DFT results

Cd₅ZnS₄TeSe [Pm]
functional: MN12-SX
calculated lowest direct band-gap energy E_dir: 1.155 eV

NaCa₂AsO [P4/mmm]
functional: B3PW91
calculated lowest direct band-gap energy E_dir: 2.149 eV